DFT (PBE) predicts that Cs₃TeI (Pnma) has a density ρ of 3.01 g cm⁻³, a formation energy with respect to competing phases of 52 meV per atom and a cohesive energy per atom of 2.38 eV atom⁻¹.
DFT (r2SCAN) gives Ca₂Sr (I4/mmm) a density ρ of 1.96 g cm⁻³, a formation energy with respect to competing phases of 16 meV per atom and a DOS at the Fermi level of 1.32 per eV per atom.
DFT (r2SCAN) predicts that Zr₂Sc₂B₅C (P3̄m1) has a density ρ of 4.86 g cm⁻³, a formation energy with respect to competing phases of 27 meV per atom, a cohesive energy per atom of 6.72 eV atom⁻¹ and a DOS at the Fermi level of 0.28 per eV per atom.
DFT (PBE) gives ScYAs (P4/nmm) a density ρ of 5.17 g cm⁻³, a formation energy with respect to competing phases of -6 meV per atom, a cohesive energy per atom of 4.81 eV atom⁻¹ and a DOS at the Fermi level of 0.81 per eV per atom.